r2SCAN+rVV10 shifted to the HSE06 gap predicts that C16H12Cl2OS (No. 4) has a long-wavelength refractive index of 2.04, an electronic dielectric constant of 4.15, a refractive index at 589 nm of 2.50, a birefringence Δn at long wavelengths of 0.821, a Δn(589 nm) of 1.780 and a direct-transition absorption onset at α = 1 × 10⁴ cm⁻¹ of 2.28 eV. r2SCAN shifted to the HSE06 gap predicts that CaLaON (R3m) has a long-wavelength refractive index of 2.27, an electronic dielectric constant of 5.15, a refractive index at 589 nm of 2.39, a birefringence Δn at long wavelengths of 0.107, a Δn(589 nm) of 0.135 and a V_d of 12. r2SCAN+rVV10 shifted to the HSE06 gap predicts that CsSb2 (No. 12) has a long-wavelength refractive index of 4.46, an electronic dielectric constant of 19.9, a refractive index at 589 nm of 3.15, a birefringence Δn at long wavelengths of 2.523, a Δn(589 nm) of 0.294 and a direct-transition absorption onset at α = 1 × 10⁴ cm⁻¹ of 0.71 eV. r2SCAN+rVV10 shifted to the HSE06 gap gives Sb4S5Cl2 (No. 62) a long-wavelength refractive index of 2.67, an electronic dielectric constant of 7.14, a refractive index at 589 nm of 2.90, a birefringence Δn at long wavelengths of 0.229, a Δn(589 nm) of 0.291 and a direct-transition absorption onset at α = 1 × 10⁴ cm⁻¹ of 2.80 eV. r2SCAN shifted to the HSE06 gap gives Ag2PdCl6 (No. 58) a long-wavelength refractive index of 2.81, an electronic dielectric constant of 7.91, a refractive index at 589 nm of 2.74, a birefringence Δn at long wavelengths of 0.655, a Δn(589 nm) of 1.187 and a direct-transition absorption onset at α = 1 × 10⁴ cm⁻¹ of 1.43 eV. r2SCAN+rVV10 shifted to the HSE06 gap predicts that Tl2InGaSe4 (I-4) has a long-wavelength refractive index of 2.79, an electronic dielectric constant of 7.80, a refractive index at 589 nm of 3.17, a birefringence Δn at long wavelengths of 0.396, a Δn(589 nm) of 0.531 and a direct-transition absorption onset at α = 1 × 10⁴ cm⁻¹ of 2.60 eV. r2SCAN+rVV10 shifted to the HSE06 gap gives Ag2PbNpBr8 (No. 2) a long-wavelength refractive index of 2.10, an electronic dielectric constant of 4.41, a refractive index at 589 nm of 2.26, a birefringence Δn at long wavelengths of 0.145, a Δn(589 nm) of 0.281 and a direct-transition absorption onset at α = 1 × 10⁴ cm⁻¹ of 2.03 eV. r2SCAN+rVV10 shifted to the HSE06 gap predicts that K8As2Te (No. 71) has a long-wavelength refractive index of 2.34, an electronic dielectric constant of 5.47, a refractive index at 589 nm of 2.68, a birefringence Δn at long wavelengths of 0.038, a Δn(589 nm) of 0.287 and a direct-transition absorption onset at α = 1 × 10⁴ cm⁻¹ of 1.32 eV. r2SCAN shifted to the HSE06 gap gives Sr3B2N4 (No. 221) a long-wavelength refractive index of 1.97, an electronic dielectric constant of 3.89, a refractive index at 589 nm of 2.03, a V_d of 23, a direct-transition absorption onset at α = 1 × 10⁴ cm⁻¹ of 4.44 eV and a calculated E_onset − E_g of 1.41 eV. r2SCAN shifted to the HSE06 gap predicts that BaTh(PO4)2 (No. 15) has a long-wavelength refractive index of 1.73, an electronic dielectric constant of 3.00, a refractive index at 589 nm of 1.75, a birefringence Δn at long wavelengths of 0.028, a Δn(589 nm) of 0.030 and a V_d of 73. r2SCAN+rVV10 shifted to the HSE06 gap predicts that LiCuIn2Te4 (No. 82) has a long-wavelength refractive index of 2.86, an electronic dielectric constant of 8.18, a refractive index at 589 nm of 3.45, a birefringence Δn at long wavelengths of 0.054, a Δn(589 nm) of 0.124 and a direct-transition absorption onset at α = 1 × 10⁴ cm⁻¹ of 1.61 eV. r2SCAN shifted to the HSE06 gap gives Li2CaSiO4 (No. 121) a long-wavelength refractive index of 1.67, an electronic dielectric constant of 2.80, a refractive index at 589 nm of 1.69, a birefringence Δn at long wavelengths of 0.020, a Δn(589 nm) of 0.022 and a V_d of 66. r2SCAN+U shifted to the HSE06 gap gives FeVF6 (No. 148) a long-wavelength refractive index of 1.67, an electronic dielectric constant of 2.78, a refractive index at 589 nm of 1.78, a birefringence Δn at long wavelengths of 0.019, a Δn(589 nm) of 0.028 and a direct-transition absorption onset at α = 1 × 10⁴ cm⁻¹ of 2.70 eV. r2SCAN+rVV10 shifted to the HSE06 gap gives K4US5 (No. 79) a long-wavelength refractive index of 2.13, an electronic dielectric constant of 4.52, a refractive index at 589 nm of 2.34, a birefringence Δn at long wavelengths of 0.095, a Δn(589 nm) of 0.087 and a direct-transition absorption onset at α = 1 × 10⁴ cm⁻¹ of 2.43 eV. r2SCAN+U shifted to the HSE06 gap gives ZnFeGeO4 (P4122) a long-wavelength refractive index of 1.97, an electronic dielectric constant of 3.88, a refractive index at 589 nm of 2.02, a birefringence Δn at long wavelengths of 0.008, a Δn(589 nm) of 0.011 and a direct-transition absorption onset at α = 1 × 10⁴ cm⁻¹ of 3.47 eV. r2SCAN+rVV10 shifted to the HSE06 gap gives KThBr5 (No. 63) a long-wavelength refractive index of 1.85, an electronic dielectric constant of 3.43, a refractive index at 589 nm of 1.90, a birefringence Δn at long wavelengths of 0.051, a Δn(589 nm) of 0.057 and a V_d of 26.